We ran r²SCAN on Ba2CaZn3Ge4 (space group P-4m2) and found that its wavelength (dip in reflectance) is 520 nm and its reflectance (dip in reflectance) is 44 %.